First-principles data

- Ca₂AuIn₃ (space group Pmm2): r2SCAN mean Bader charge (Ca) 1.38 e, mean Bader charge (Au) -1.25 e, mean Bader charge (In) -0.50 e
- NaCuHfS₃ (space group Cmcm): r2SCAN mean Bader charge (Na) 0.89 e, mean Bader charge (Cu) 0.42 e, mean Bader charge (Hf) 2.22 e, mean Bader charge (S) -1.18 e
- LaSnSbO₆ (space group P312): r2SCAN band gap's slope at 300 K (by vibrations at a fixed lattice) -1.04 meV/K, band gap's zero point shift (by vibrations at a fixed lattice) -559 meV, band gap's shift at 300 K (by vibrations at a fixed lattice) -747 meV
- Cr2Ni9Cu (space group P4/mmm): r2SCAN mean Bader basin volume (Cr) 9.7 Å³, mean Bader basin volume (Ni) 11.2 Å³, mean Bader basin volume (Cu) 10.6 Å³
- YPS (space group Pnma), interstitial H, in the growth that favours it most: r2SCAN with HSE06 band edges formation energy with Fermi level in mid gap 1.12 eV
- MgYAgAu (space group I4/mmm): SCAN calculated band gap 0.0 eV
- ScAsSe (space group I4/mmm): r2SCAN unscreened plasma energy of free electrons 4.79 eV, least unscreened plasma energy over polarisations 0.55 eV, lowest plasmon 18.79 eV, sunlight absorbed by an opaque piece 46 %, width of hyperbolic range 0.79 eV
- Ca2ErPaSb4 (space group P2/m): r2SCAN+rVV10 (remark: 4f levels left out) calculated least direct gap 0.37 eV